{"compound": "triclinic C12H12Br3N2Sb", "space_group": "P-1", "method": "r²SCAN+rVV10 shifted to the HSE06 gap", "refractive index at 589 nm at 26° to the c axis": 1.88, "refractive index at 589 nm in a direction 37° from the b axis": 1.98, "refractive index for 589 nm light polarised at an angle of 47° to the a-axis": 2.11}
{"compound": "monoclinic PuCsF3", "space_group": "C2/m", "method": "r²SCAN shifted to the HSE06 gap", "refractive index for 589 nm light polarised at an angle of 15° to the a-axis": 1.43, "n_b(589 nm)": 1.33, "refractive index at 589 nm at 42° to the c axis": 1.76}
{"compound": "triclinic C13H12BrCl2NO5", "space_group": "P-1", "method": "r²SCAN+rVV10 shifted to the HSE06 gap", "refractive index for 589 nm light polarised at an angle of 38° to the a-axis": 1.62, "refractive index at 589 nm at 40° to the c axis": 1.84, "refractive index at 589 nm in a direction 42° from the b axis": 1.99}
{"compound": "monoclinic C10H11BrO", "space_group": "P21", "method": "r²SCAN+rVV10 shifted to the HSE06 gap", "refractive index at 589 nm at 13° to the c axis": 1.76, "n_b(589 nm)": 1.79, "refractive index for 589 nm light polarised at an angle of 25° to the a-axis": 1.83}
{"compound": "rhombohedral Al2NaKBr8", "space_group": "R-3", "method": "r²SCAN+rVV10 shifted to the HSE06 gap", "ordinary index n_o at 589 nm (E ⊥ c)": 1.78, "refractive index at 589 nm for light polarized along c": 1.77}
{"compound": "monoclinic VMnTlF6", "space_group": "C2", "method": "r²SCAN+U shifted to the HSE06 gap", "refractive index at 589 nm at 31° to the c axis": 1.55, "refractive index for 589 nm light polarised at an angle of 32° to the a-axis": 1.57, "n_b(589 nm)": 1.57}
{"compound": "orthorhombic FeCoLiO4", "space_group": "Imma", "method": "r²SCAN+U shifted to the HSE06 gap", "refractive index along the a axis at 589 nm": 2.44, "n_b(589 nm)": 2.61, "refractive index at 589 nm for light polarized along c": 2.55}